Simulation summary

Nb2PtSe2S4 [C2/m] was studied in r²SCAN+rVV10, where its interband ε2 at 3 eV equals 9.8 and its interband ε2 at 5 eV equals 11. Pd2ScSi [Cmcm, no. 63] was studied in r²SCAN, where its interband ε2 at 3 eV equals 13 and its interband ε2 at 5 eV equals 7.2. Within r²SCAN, Zn8Pt6Mg [R-3, no. 148] is found to have an interband ε2 at 0.5 eV of 78, an interband ε2 at 0.75 eV of 58, an interband ε2 at 1 eV of 36, an interband ε2 at 1.25 eV of 27, an interband ε2 at 1.5 eV of 18 and an interband ε2 at 2 eV of 11. Within r²SCAN, Ag2SbS3 [Immm, no. 71] is found to have an interband ε2 at 0.5 eV of 30, an interband ε2 at 0.75 eV of 22, an interband ε2 at 1 eV of 14, an interband ε2 at 1.25 eV of 12, an interband ε2 at 1.5 eV of 8.4 and an interband ε2 at 2 eV of 5.3. Bi2Pd9Sc [P4/mmm, no. 123] was studied in r²SCAN, where its interband ε2 at 3 eV equals 15 and its interband ε2 at 5 eV equals 7.2. Within r²SCAN, La3Rh8In [R3m] is found to have an interband ε2 at 0.5 eV of 83, an interband ε2 at 0.75 eV of 60, an interband ε2 at 1 eV of 54, an interband ε2 at 1.25 eV of 43, an interband ε2 at 1.5 eV of 39 and an interband ε2 at 2 eV of 25. Bi5TiY3 [P63/mcm, no. 193] was studied in r²SCAN+rVV10, where its interband ε2 at 0.5 eV equals 31, its interband ε2 at 0.75 eV equals 40, its interband ε2 at 1 eV equals 32, its interband ε2 at 1.25 eV equals 26, its interband ε2 at 1.5 eV equals 28 and its interband ε2 at 2 eV equals 23. Within r²SCAN, IrNi3Sc4 [Pmmm, no. 47] is found to have an interband ε2 at 3 eV of 10 and an interband ε2 at 5 eV of 11. Within r²SCAN, Ta2ZrScC4 [I4/mmm, no. 139] is found to have an interband ε2 at 0.5 eV of 13, an interband ε2 at 0.75 eV of 8.1, an interband ε2 at 1 eV of 6.7, an interband ε2 at 1.25 eV of 8.8, an interband ε2 at 1.5 eV of 9.6 and an interband ε2 at 2 eV of 12. In3Au2Y2 [C2/m, no. 12] was studied in r²SCAN, where its interband ε2 at 0.5 eV equals 61, its interband ε2 at 0.75 eV equals 56, its interband ε2 at 1 eV equals 47, its interband ε2 at 1.25 eV equals 36, its interband ε2 at 1.5 eV equals 28 and its interband ε2 at 2 eV equals 20. In6Zr5Hf [Immm, no. 71] was studied in r²SCAN, where its interband ε2 at 0.5 eV equals 23, its interband ε2 at 0.75 eV equals 16, its interband ε2 at 1 eV equals 13, its interband ε2 at 1.25 eV equals 19, its interband ε2 at 1.5 eV equals 19 and its interband ε2 at 2 eV equals 17. Within r²SCAN, Ti8C3ON4 [R-3m, no. 166] is found to have an interband ε2 at 0.5 eV of 64, an interband ε2 at 0.75 eV of 46, an interband ε2 at 1 eV of 27, an interband ε2 at 1.25 eV of 12, an interband ε2 at 1.5 eV of 9.6 and an interband ε2 at 2 eV of 5.9.